Simulation summary

Formula  Space group  Theory  Result
RuGa2  Fddd  r2SCAN  volume of the conventional unit cell (Z = 8) 336.3 Å³; volume per atom 14.01 Å³
KNa3OBr2  Immm  MACE-MPA-0 (machine-learned potential)  volume of the unit cell 359.8 Å³; number of atoms in the cell 14; volume per atom 25.70 Å³
LaNdO3  P3m1  SevenNet-0+D3(BJ) (machine-learned potential)  volume of the unit cell (5 atoms) 78.94 Å³
Ti2MoN3  P4/mmm  r2SCAN  cell volume 69.57 Å³; number of atoms in the cell 6; volume per atom 11.60 Å³
ZrNb3Si4  Pmm2  PET-OMat-S (machine-learned potential)  unit-cell volume 133.2 Å³; number of atoms in the cell 8
RbCu2Si  R-3m  r2SCAN  cell volume (hexagonal axes) 274.4 Å³; number of formula units Z 3
TaPCl  Cm  vdW-DF-C09  conventional cell volume (18 atoms) 334.7 Å³
CsLiCd2Bi2  P-3m1  r2SCAN  unit cell volume (6 atoms) 198.4 Å³
ZrZn2Ga  Fm-3m  HSE06  unit cell volume (16 atoms) 270.9 Å³; volume per atom 16.93 Å³
GaTe  R-3m  HSE06+D3  volume of the unit cell (hexagonal axes) 371.6 Å³; number of formula units Z 6
CaLa2S4  I-42d  r2SCAN  volume of the conventional unit cell 660.2 Å³; number of formula units Z 4
TaNb3  Fm-3m  PBE  unit cell volume 291.6 Å³; number of atoms in the cell 16
VN  I41md  r2SCAN  cell volume V (Z = 4) 68.12 Å³
RhPd6Pt2  Immm  HSE06  conventional cell volume (18 atoms) 265.7 Å³
Sn4C3Ge  P3m1  PBE  unit cell volume 154.3 Å³; number of atoms in the cell 8
La3Te4  I-43d  r2SCAN  conventional cell volume 917.3 Å³; number of atoms in the cell 28; volume per atom 32.76 Å³